CaGe [Cmcm] | r2SCAN meta-GGA | vibrational free energy (50 K): 28 meV/atom | vibrational free energy (100 K): 24 meV/atom | vibrational free energy (200 K): 5 meV/atom | vibrational free energy (298 K): -26 meV/atom | vibrational free energy (600 K): -163 meV/atom | vibrational free energy (1000 K): -404 meV/atom
Sr3Lu4O9 [R3] | r2SCAN meta-GGA | vibrational free energy (50 K): 51 meV/atom | vibrational free energy (100 K): 48 meV/atom | vibrational free energy (200 K): 35 meV/atom | vibrational free energy (298 K): 13 meV/atom | vibrational free energy (600 K): -94 meV/atom | vibrational free energy (1000 K): -292 meV/atom
CdCl2-type cobalt chloride [R-3m] | r2SCAN+U+rVV10 | vibrational free energy (50 K): 34 meV/atom | vibrational free energy (100 K): 30 meV/atom | vibrational free energy (200 K): 14 meV/atom | vibrational free energy (298 K): -14 meV/atom | vibrational free energy (600 K): -141 meV/atom | vibrational free energy (1000 K): -369 meV/atom
monoclinic Rb2MoO2S2 [C2/c] | r2SCAN+rVV10 | vibrational free energy (50 K): 44 meV/atom | vibrational free energy (100 K): 39 meV/atom | vibrational free energy (200 K): 18 meV/atom | vibrational free energy (298 K): -13 meV/atom | vibrational free energy (600 K): -146 meV/atom | vibrational free energy (1000 K): -380 meV/atom
trigonal TlAgZnF6 [P-31c] | r2SCAN meta-GGA | vibrational free energy (50 K): 39 meV/atom | vibrational free energy (100 K): 35 meV/atom | vibrational free energy (200 K): 16 meV/atom | vibrational free energy (298 K): -12 meV/atom | vibrational free energy (600 K): -140 meV/atom | vibrational free energy (1000 K): -368 meV/atom
rhombohedral RhSiTe3 [R-3] | r2SCAN+rVV10 | vibrational free energy (50 K): 31 meV/atom | vibrational free energy (100 K): 27 meV/atom | vibrational free energy (200 K): 6 meV/atom | vibrational free energy (298 K): -26 meV/atom | vibrational free energy (600 K): -165 meV/atom | vibrational free energy (1000 K): -409 meV/atom
triclinic Li8NbO6 [P-1] | r2SCAN meta-GGA | vibrational free energy (50 K): 76 meV/atom | vibrational free energy (100 K): 76 meV/atom | vibrational free energy (200 K): 71 meV/atom | vibrational free energy (298 K): 59 meV/atom | vibrational free energy (600 K): -11 meV/atom | vibrational free energy (1000 K): -157 meV/atom
tetragonal AgIn3Sb2Te2 [P-4m2] | r2SCAN+rVV10 | vibrational free energy (50 K): 18 meV/atom | vibrational free energy (100 K): 10 meV/atom | vibrational free energy (200 K): -20 meV/atom | vibrational free energy (298 K): -62 meV/atom | vibrational free energy (600 K): -235 meV/atom | vibrational free energy (1000 K): -525 meV/atom
MnTiO3 [R3c] | r2SCAN+U | vibrational free energy (50 K): 65 meV/atom | vibrational free energy (100 K): 64 meV/atom | vibrational free energy (200 K): 57 meV/atom | vibrational free energy (298 K): 41 meV/atom | vibrational free energy (600 K): -41 meV/atom | vibrational free energy (1000 K): -207 meV/atom
monoclinic Sr2VN3 [C2/c] | r2SCAN meta-GGA | vibrational free energy (50 K): 62 meV/atom | vibrational free energy (100 K): 60 meV/atom | vibrational free energy (200 K): 48 meV/atom | vibrational free energy (298 K): 28 meV/atom | vibrational free energy (600 K): -70 meV/atom | vibrational free energy (1000 K): -255 meV/atom
Ag2BeSiSe4 [I-4] | r2SCAN meta-GGA | vibrational free energy (50 K): 35 meV/atom | vibrational free energy (100 K): 29 meV/atom | vibrational free energy (200 K): 7 meV/atom | vibrational free energy (298 K): -25 meV/atom | vibrational free energy (600 K): -166 meV/atom | vibrational free energy (1000 K): -410 meV/atom
monoclinic calcium superoxide (Ca(O2)2) [P2/m] | r2SCAN+rVV10 | vibrational free energy (50 K): 60 meV/atom | vibrational free energy (100 K): 57 meV/atom | vibrational free energy (200 K): 40 meV/atom | vibrational free energy (298 K): 14 meV/atom | vibrational free energy (600 K): -102 meV/atom | vibrational free energy (1000 K): -310 meV/atom
monoclinic NH4NaPO3F·H2O [Pc] | r2SCAN+rVV10 | vibrational free energy (50 K): 185 meV/atom | vibrational free energy (100 K): 184 meV/atom | vibrational free energy (200 K): 177 meV/atom | vibrational free energy (298 K): 165 meV/atom | vibrational free energy (600 K): 103 meV/atom | vibrational free energy (1000 K): -21 meV/atom
CaCu5-type YCu5 [P6/mmm] | r2SCAN meta-GGA | vibrational free energy (50 K): 28 meV/atom | vibrational free energy (100 K): 25 meV/atom | vibrational free energy (200 K): 5 meV/atom | vibrational free energy (298 K): -26 meV/atom | vibrational free energy (600 K): -163 meV/atom | vibrational free energy (1000 K): -405 meV/atom
Be2SnSiAs4 [I-4] | r2SCAN meta-GGA | vibrational free energy (50 K): 49 meV/atom | vibrational free energy (100 K): 47 meV/atom | vibrational free energy (200 K): 34 meV/atom | vibrational free energy (298 K): 11 meV/atom | vibrational free energy (600 K): -96 meV/atom | vibrational free energy (1000 K): -296 meV/atom
monoclinic VP2O7 [P21] | r2SCAN+U | vibrational free energy (50 K): 98 meV/atom | vibrational free energy (100 K): 97 meV/atom | vibrational free energy (200 K): 91 meV/atom | vibrational free energy (298 K): 79 meV/atom | vibrational free energy (600 K): 12 meV/atom | vibrational free energy (1000 K): -126 meV/atom
AuSeO3 [P-1] | r2SCAN+rVV10 | vibrational free energy (50 K): 64 meV/atom | vibrational free energy (100 K): 61 meV/atom | vibrational free energy (200 K): 47 meV/atom | vibrational free energy (298 K): 25 meV/atom | vibrational free energy (600 K): -77 meV/atom | vibrational free energy (1000 K): -268 meV/atom
K3GdV2O8 [P21/m] | r2SCAN meta-GGA | vibrational free energy (50 K): 60 meV/atom | vibrational free energy (100 K): 58 meV/atom | vibrational free energy (200 K): 44 meV/atom | vibrational free energy (298 K): 21 meV/atom | vibrational free energy (600 K): -84 meV/atom | vibrational free energy (1000 K): -280 meV/atom
BaSrFe4O8 [P-31m] | r2SCAN+U | vibrational free energy (50 K): 60 meV/atom | vibrational free energy (100 K): 57 meV/atom | vibrational free energy (200 K): 44 meV/atom | vibrational free energy (298 K): 24 meV/atom | vibrational free energy (600 K): -77 meV/atom | vibrational free energy (1000 K): -266 meV/atom
monoclinic Pr3Si2O8Cl [C2/c] | r2SCAN meta-GGA | vibrational free energy (50 K): 73 meV/atom | vibrational free energy (100 K): 71 meV/atom | vibrational free energy (200 K): 61 meV/atom | vibrational free energy (298 K): 43 meV/atom | vibrational free energy (600 K): -45 meV/atom | vibrational free energy (1000 K): -216 meV/atom
rhombohedral HgAsP [R3m] | r2SCAN+rVV10 | vibrational free energy (50 K): 26 meV/atom | vibrational free energy (100 K): 16 meV/atom | vibrational free energy (200 K): -15 meV/atom | vibrational free energy (298 K): -57 meV/atom | vibrational free energy (600 K): -227 meV/atom | vibrational free energy (1000 K): -513 meV/atom
monoclinic CuInW2O8 [C2/c] | r2SCAN meta-GGA | vibrational free energy (50 K): 68 meV/atom | vibrational free energy (100 K): 66 meV/atom | vibrational free energy (200 K): 56 meV/atom | vibrational free energy (298 K): 38 meV/atom | vibrational free energy (600 K): -51 meV/atom | vibrational free energy (1000 K): -224 meV/atom
Ti2O(PO4)2 [P-1] | r2SCAN meta-GGA | vibrational free energy (50 K): 92 meV/atom | vibrational free energy (100 K): 91 meV/atom | vibrational free energy (200 K): 84 meV/atom | vibrational free energy (298 K): 70 meV/atom | vibrational free energy (1000 K): -149 meV/atom
monoclinic ZnBe2Se3 [Cc] | r2SCAN meta-GGA | vibrational free energy (50 K): 49 meV/atom | vibrational free energy (100 K): 46 meV/atom | vibrational free energy (200 K): 32 meV/atom | vibrational free energy (298 K): 9 meV/atom | vibrational free energy (600 K): -100 meV/atom | vibrational free energy (1000 K): -302 meV/atom
Sr2GeO4 [I4/mmm] | r2SCAN meta-GGA | vibrational free energy (50 K): 58 meV/atom | vibrational free energy (100 K): 57 meV/atom | vibrational free energy (200 K): 47 meV/atom | vibrational free energy (298 K): 29 meV/atom | vibrational free energy (600 K): -63 meV/atom | vibrational free energy (1000 K): -242 meV/atom
monoclinic Mg2HgTe3 [Cc] | r2SCAN+rVV10 | vibrational free energy (50 K): 23 meV/atom | vibrational free energy (100 K): 15 meV/atom | vibrational free energy (200 K): -13 meV/atom | vibrational free energy (298 K): -53 meV/atom | vibrational free energy (600 K): -218 meV/atom | vibrational free energy (1000 K): -496 meV/atom
tetragonal Zr2Ni2AlBi [I-42d] | r2SCAN meta-GGA | vibrational free energy (50 K): 35 meV/atom | vibrational free energy (100 K): 32 meV/atom | vibrational free energy (200 K): 16 meV/atom | vibrational free energy (298 K): -11 meV/atom | vibrational free energy (600 K): -135 meV/atom | vibrational free energy (1000 K): -359 meV/atom
orthorhombic SrPtIn2 [Cmcm] | r2SCAN meta-GGA | vibrational free energy (50 K): 18 meV/atom | vibrational free energy (100 K): 11 meV/atom | vibrational free energy (200 K): -18 meV/atom | vibrational free energy (298 K): -59 meV/atom | vibrational free energy (600 K): -229 meV/atom | vibrational free energy (1000 K): -514 meV/atom
orthorhombic Sr2InAlO5 [Cmc21] | r2SCAN meta-GGA | vibrational free energy (50 K): 60 meV/atom | vibrational free energy (100 K): 59 meV/atom | vibrational free energy (200 K): 48 meV/atom | vibrational free energy (298 K): 30 meV/atom | vibrational free energy (600 K): -63 meV/atom | vibrational free energy (1000 K): -242 meV/atom
monoclinic LaMnF5 [C2/c] | r2SCAN+U | vibrational free energy (50 K): 40 meV/atom | vibrational free energy (100 K): 36 meV/atom | vibrational free energy (200 K): 19 meV/atom | vibrational free energy (298 K): -8 meV/atom | vibrational free energy (600 K): -131 meV/atom | vibrational free energy (1000 K): -353 meV/atom
monoclinic Ba2SrIn2As4 [C2/m] | r2SCAN+rVV10 | vibrational free energy (50 K): 20 meV/atom | vibrational free energy (100 K): 14 meV/atom | vibrational free energy (200 K): -14 meV/atom | vibrational free energy (298 K): -52 meV/atom | vibrational free energy (600 K): -216 meV/atom | vibrational free energy (1000 K): -492 meV/atom
CdO [P63/mmc] | r2SCAN meta-GGA | vibrational free energy (50 K): 45 meV/atom | vibrational free energy (100 K): 42 meV/atom | vibrational free energy (200 K): 26 meV/atom | vibrational free energy (298 K): 2 meV/atom | vibrational free energy (600 K): -114 meV/atom | vibrational free energy (1000 K): -324 meV/atom